Calculated properties

## a-Hf₀.₄₇Ti₀.₂₉Lu₀.₂₄O₁.₈₈
r2SCAN+rVV10 results
remark: a learned potential made the glass
mass density ρ_m: 7.99 g/cm^3

## orthorhombic CrBrI₂ in Cmcm, No. 63
r2SCAN+rVV10 results
remark: not the ground state
crystallographic density D_x: 4.834 g/cm^3
mean NN distance: 2.619 Å
unit-cell parameter a: 12.19 Å
cell length b: 6.715 Å
c lattice constant: 6.475 Å
shortest interatomic distance involving Cr: 2.507 Å